DFT results

At the r²SCAN level, Au1 Ti2 Zn3 (space group Fmmm) shows an average volume per atom of 15.5 Å^3/atom.
At the r²SCAN level, BaMo6Se6 (space group P-6) shows a number of 5p electrons per barium atom in filled states of 6.0, a normalized first moment of the occupied Ba 5p projected density of states about EF of -14.43 eV, a number of 4d electrons per molybdenum atom in filled states of 5.2, a normalized first moment of the occupied Mo 4d projected density of states about EF of -3.19 eV, a number of 4p electrons per selenium atom in filled states of 4.6 and a normalized first moment of the occupied Se 4p projected density of states about EF of -3.97 eV.